Compound	Symmetry	Theory	Result
AsCdInS	R3m, no. 160	PET-OMAD-S (machine-learned potential)	unit cell volume (hexagonal axes, 12 atoms) 319.1 Å³
Nb2Se2Si	R-3m, no. 166	r2SCAN+D3(BJ)	cell volume V (hexagonal axes) 300.2 Å³; number of formula units Z 3
Sn	R-3m	optB86b-vdW	volume of the conventional unit cell (hexagonal axes) 244.6 Å³; number of atoms in the cell 9
FePb5Rh3	Fmmm, no. 69	PBE	unit cell volume 1565 Å³; number of formula units Z 8
lanthanum pyrosilicate (La2Si2O7)	C2/m, no. 12	MACE-MPA-0 (machine-learned potential)	unit cell volume (22 atoms) 329.2 Å³
Co4CuGaS8	F-43m, no. 216	r2SCAN	cell volume 866.3 Å³; number of formula units Z 4
AgGaLiPt	F-43m, no. 216	PBEsol	unit cell volume (Z = 4) 235.9 Å³
BC3Ti4	Cm, no. 8	r2SCAN	unit cell volume (Z = 2) 156.7 Å³
BrCr2SSe	Pnma, no. 62	r2SCAN	cell volume (20 atoms) 478.0 Å³
O5PRu	C2/c, no. 15	r2SCAN	unit cell volume (28 atoms) 338.0 Å³
InIr2Ta	I4/mmm, no. 139	BLYP	unit-cell volume 138.7 Å³; number of atoms in the cell 8
Ge3Sn	Cm, no. 8	r2SCAN	unit cell volume 206.9 Å³; number of formula units Z 2
C7H6ClN3	P2_1/c, no. 14	r2SCAN+rVV10	conventional cell volume (68 atoms) 695.6 Å³
AuAlWO6	C2/m	r2SCAN+rVV10	cell volume V (Z = 8) 882.7 Å³
U2Pd2Sn	P4/mbm	PET-OMat-S (machine-learned potential)	conventional cell volume (Z = 2) 222.7 Å³; volume per atom 22.27 Å³
rock-salt lead monotelluride	Fm-3m, no. 225	revPBE	conventional cell volume (Z = 4) 289.5 Å³